DFT results

Formula & Symmetry & Case & Theory & Remark & Result \\
\hline
Pb$_3$V$_2$NbMg$_6$ & C2/m, monoclinic & at the lattice parameters of Mg$_6$Ti$_2$NbPb$_3$ & vdW-DF-C09 & - & average DOS within approximately ±0.4 eV of the Fermi level 0.704 states/eV per atom; spin polarization P close to the Fermi level 32.19 %; largest local spin magnetic moment μ$_{spin}$ 2.489 μ_B \\
HfTiO4 & P2/c & interstitial Ti & r2SCAN with HSE06 band edges & further charges may be stable & ZPL (h⁺ capture at q = +3) 3.25 eV; lattice relaxation energy for hole capture by the +3 charge state 0.74 eV; average phonon energy for hole capture in charge state +3 73 meV; lower-bound Huang-Rhys factor for capture of a hole by the defect with charge +3 10.1; classical barrier for nonradiative hole capture in charge state +3 2.13 eV; luminescence band maximum for radiative capture of a hole by the defect with charge +3 2.51 eV \\
Au$_3$Ge & Pm$\bar{3}$m, cubic & - & LDA & - & bulk modulus K 154 GPa \\
Ta$_3$LaO$_9$ & Pnma, orthorhombic & $\mathrm{W_{Ta}}$, Wyckoff position 4a (0, 0, 0) & r2SCAN with HSE06 band edges & further charges may be stable & number of singly occupied orbitals in the +1 charge state 0.00; number of singly occupied orbitals in the 0 charge state 1; number of singly occupied orbitals in the -1 charge state 2; number of singly occupied orbitals in the -2 charge state 3 \\
Bi3Fe2SbO10 & P21 & - & r2SCAN+U+rVV10 & - & calculated band-gap energy 2.46 eV \\
AlGa$_2$Co$_3$ & P4/mmm, tetragonal & neutral $\mathrm{Co_{Al}}$, 24 atoms per supercell & GGA-PBEsol & - & average DOS within approximately ±0.4 eV of the Fermi level 0.683 states/eV per atom; spin polarization P close to the Fermi level -15.21 %; total spin moment per cell 3.567 μ_B; largest local spin magnetic moment μ$_{spin}$ 1.623 μ_B \\
nickel metasilicate & C2/c, monoclinic & - & r2SCAN+U & - & crystal density 4.17 g/cc; energy above the convex hull of competing phases 22 meV atom⁻¹ \\
potassium tetrafluorochlorate & I4/mcm, tetragonal & - & r²SCAN & - & first-neighbor distance r(Cl–F) 1.82 Å; first-neighbor distance r(K–F) 2.72 Å \\